DFT results

HSE06 predicts that RuIrO4 in Cmmm, orthorhombic has a density of states within about 0.4 eV of the Fermi energy of 0.286 states/eV per atom. r2SCAN predicts that Ta2VN3 in P-62c has a density of states within about 0.4 eV of the Fermi energy of 0.252 states/eV per atom. PBEsol gives Ti3Cu in Pm-3m a density of states within about 0.4 eV of the Fermi energy of 1.463 states/eV per atom. HSE06 gives Nb_Ti in Ti2CAs in R-3m, rhombohedral (1 in 14) a density of states within about 0.4 eV of the Fermi energy of 0.411 states/eV per atom. r2SCAN+SOC predicts that Ca2LaSe3 in C2/m has a density of states within about 0.4 eV of the Fermi energy of 0.282 states/eV per atom. HSE06 predicts that VB3 in C2/m, monoclinic has a density of states within about 0.4 eV of the Fermi energy of 0.134 states/eV per atom. rVV10 predicts that Fe3Pd4Ni in I4/mmm, tetragonal has a density of states within about 0.4 eV of the Fermi energy of 0.913 states/eV per atom, a degree of spin polarisation around EF of -63.55 %, a largest atomic spin magnetic moment of 3.182 μ_B, a magnetocrystalline anisotropy energy E_MCA (positive favors an easy axis) of -0.038 meV per atom, a magnetocrystalline anisotropy energy per unit volume (positive values favor an easy axis) of -0.437 MJ/m³ and an orbital moment of the most magnetic element of 0.078 μ_B. PBEsol predicts that Mg_Zn in SrZnSn in P63/mmc, hexagonal (1 in 8) has a density of states within about 0.4 eV of the Fermi energy of 0.249 states/eV per atom. HSE06 gives Sc4AsP2Bi in P2/m, monoclinic a density of states within about 0.4 eV of the Fermi energy of 0.123 states/eV per atom and a frequency of the highest optical mode at Γ in the computed cell of 318.9 1/cm. HSE06 gives ZrRuSi in Ima2, orthorhombic a density of states within about 0.4 eV of the Fermi energy of 0.276 states/eV per atom and an energy relative to the P-62m phase of -11.80 meV per atom. LDA predicts that NiCuS2 in P-4m2 has a density of states within about 0.4 eV of the Fermi energy of 0.954 states/eV per atom, a VRH shear modulus G of 17.29 GPa, a VRH-averaged elastic modulus E of 45.01 GPa, a C11 of 66.34 GPa, a C12 of 20.77 GPa and a C13 of 29.18 GPa. r2SCAN-L predicts that RuIn2 in P4/mmm, tetragonal has a density of states within about 0.4 eV of the Fermi energy of 0.489 states/eV per atom. HISS gives Pb2TiNbO6 in Fm-3m, cubic a density of states within about 0.4 eV of the Fermi energy of 0.229 states/eV per atom. vdW-DF2 gives I substituting for Se (site 3 of 4) in 6R-TaSe2 in R3m (1 in 16) a density of states within about 0.4 eV of the Fermi energy of 0.474 states/eV per atom. PBEsol gives Ta10Nb3 in P-1 (at 6 GPa) a density of states within about 0.4 eV of the Fermi energy of 1.285 states/eV per atom. EV93 predicts that Al_i^{×} in RuPt2CuAl2 in P-4m2, tetragonal (24-atom cell) has a density of states within about 0.4 eV of the Fermi energy of 0.636 states/eV per atom. r2SCAN predicts that Li_Ag in Ti2Ag in I4/mmm, tetragonal (1 in 9) has a density of states within about 0.4 eV of the Fermi energy of 0.766 states/eV per atom. HSE06 predicts that As_Nb in Cr3Si-type triniobium aluminide (1 in 24) has a density of states within about 0.4 eV of the Fermi energy of 0.751 states/eV per atom. optB88-vdW gives Ag3ZrSe4 in Amm2, orthorhombic a density of states within about 0.4 eV of the Fermi energy of 0.384 states/eV per atom. SG4 gives N_i^{×} in Cu5Ge in R32, rhombohedral (24-atom cell) a density of states within about 0.4 eV of the Fermi energy of 0.290 states/eV per atom. HSE06 predicts that Ga4Al2N3AsP2 in R3, rhombohedral (+2.4% biaxial strain in the (0001) plane, other dimensions held) has a density of states within about 0.4 eV of the Fermi energy of 0.047 states/eV per atom. HSE06 predicts that Y3As2Bi in P-3m1 (P-3m1 order with 33% unlike pairs) has a density of states within about 0.4 eV of the Fermi energy of 0.137 states/eV per atom. r2SCAN predicts that Co_Fe in MnFeIrAl in R3m, rhombohedral (1 in 8) has a density of states within about 0.4 eV of the Fermi energy of 0.678 states/eV per atom, a degree of spin polarisation around EF of -18.16 %, a total magnetic moment per cell of 12.79 μ_B and a largest atomic spin magnetic moment of 3.486 μ_B. BLYP predicts that S_P in BaPd2P4 in I4/mmm, tetragonal (1 in 16) has a density of states within about 0.4 eV of the Fermi energy of 0.272 states/eV per atom. PBEsol predicts that V11Mo in Immm, orthorhombic has a density of states within about 0.4 eV of the Fermi energy of 1.505 states/eV per atom, a VRH shear modulus G of 45.25 GPa, a VRH-averaged elastic modulus E of 126.4 GPa, a Poisson's ratio (Hill) of 0.397, a polycrystalline longitudinal sound velocity of 6.180 km s⁻¹ and a transverse wave speed cT in a polycrystalline solid of 2.558 km s⁻¹. r2SCAN+D3(BJ)-ATM predicts that V_C^{×} in ZrTa2AlC2 in P63/mmc, hexagonal (48-atom cell) (remark: doubtful: the average over energy may be far from the value at the Fermi level itself, and can even change the other way) has a density of states within about 0.4 eV of the Fermi energy of 0.272 states/eV per atom. HSE12 predicts that NbMn2Ga in Fm-3m, cubic (spins alternating (110) planes) has a density of states within about 0.4 eV of the Fermi energy of 0.341 states/eV per atom, a largest atomic spin magnetic moment of 4.031 μ_B and an energy relative to the FM-initialized state of 341.0 meV per Mn atom. HSE06 predicts that Ga2AlN2P in P63mc (-4.5% uniaxial strain along [1-100], other dimensions held) has a density of states within about 0.4 eV of the Fermi energy of 0.034 states/eV per atom. PBEsol gives Ti3Mo in Imma, orthorhombic a density of states within about 0.4 eV of the Fermi energy of 1.514 states/eV per atom. AM05 predicts that HfTiAsP in P63mc, hexagonal has a density of states within about 0.4 eV of the Fermi energy of 0.344 states/eV per atom. optPBE-vdW predicts that Y2VRh3 in R-3m, rhombohedral has a density of states within about 0.4 eV of the Fermi energy of 0.664 states/eV per atom. PBEsol predicts that YScS2 in P4/mmm has a density of states within about 0.4 eV of the Fermi energy of 0.495 states/eV per atom, a VRH shear modulus G of 51.49 GPa, a VRH-averaged elastic modulus E of 132.8 GPa, a frequency of the highest optical mode at Γ in the computed cell of 343.6 1/cm, a mixing enthalpy with respect to Fm-3m YS and Fm-3m ScS of 39.66 meV per atom and a Poisson's ratio (Hill) of 0.289.